CaC6 in R-3m by Meep, on r2SCAN → WGP ER (λ = 193 nm) 5.7 dB, TM transmittance of the wire-grid polarizer at 193 nm 43 %